First-principles data

- Ta3NbCo8 in Imm2: r²SCAN (remark: doubtful) E_mix (ref. TaCo2 and NbCo2, both P63/mmc) 0.825 meV atom⁻¹